Calculated properties

Na3Nb4O24Sr5V4 (P1) by r²SCAN (remark: the magnetic order is undecided) -> total spin moment 5.00 μB per formula unit
ZrNiAu (I4mm) by r²SCAN -> total spin moment 0.00 μB per formula unit